TlBa6Ru2Nb3O18 (P-3m1), face: (0 0 1) by a learned potential, on slabs that it relaxed and DFT didn't → weighted surface energy ⟨γ⟩ from the Wulff construction (slabs optimised with an ML potential, not with DFT) 0.35 J m-2, relative area of the predominant {hkl} family on the equilibrium crystal shape (ECS), from MLIP-optimized slabs without DFT reoptimization 76 %, flatness of the Wulff polyhedron based on surface slabs relaxed only with a machine-learned force field 5.75, Wulff shape elongation (MLIP-relaxed slabs, no DFT relaxation) 1, Wulff shape sphericity (MLIP-relaxed slabs, no DFT relaxation) 0.57, area fraction of {001} facets in the Wulff shape (MLIP-relaxed slabs, no DFT relaxation) 76 %
CaMnAlIn2 (P4/mmm) by r2SCAN (remark: not the ground state; doubtful) → ΔE_f -0.01 eV atom⁻¹
WSeS on WSSe by HSE06 with r2SCAN's spin-orbit shift → calculated bandgap of WSSe 1.904 eV, calculated bandgap of WSeS 1.904 eV
AuPS2 (Pm), +2% (100) biaxial strain, out-of-plane dimension fixed by rev-vdW-DF2 → calculated minimum direct energy gap 0.524 eV
Ti2Nb4N3 (Cm) by PBEsol → lowest optical phonon frequency at Γ (imaginary shown as negative) 158.1 cm^-1, electron-phonon coupling strength λ 0.286, electron mean free path at 300 K 6.832 nm
Sn2GeF8 (C2/m), (20-1) facet, terminated by F over F and 2 F, from the bulk band edges by HSE06 → surface electron affinity (EA) 3.00 eV
C6H8O4 (P1), under 4 GPa by GW (G0W0@HSE06) → calculated electronic band gap 6.52 eV
Ba3La4O9 (R3), Li interstitial defect (Li_i) by r2SCAN, against HSE06's band edges → E_C − E_D 0.57 eV, deepest defect energy level (above the VBM or below the CBM, whichever is closer) 0.57 eV
VFe4AlSi2 (R-3m), (11-20) facet, terminated by VFe4AlSi2 over VFe4AlSi2 by r2SCAN → calculated surface bandgap E_g 0.00 eV
ordered SrTe0.5Se0.25S0.25 (P2/m) by r2SCAN+rVV10 → effective hole mass parallel to b 0.59 m₀, m* of holes at 3° from the a-axis 0.65 m₀, hole effective mass m_h* at 3° from the (001) normal 1.2 m₀
CeEuAl2O6 (Imm2) by HSE06 → calculated electronic band gap 0.25 eV
VCoAs (F-43m) by r2SCAN → ħω_p 2.34 eV, root mean square (RMS) electron velocity on the Fermi surface 1.95 ×10⁵ m/s, ρλ 18.7 ×10⁻¹⁶ Ω m², spin polarisation of the current 100 %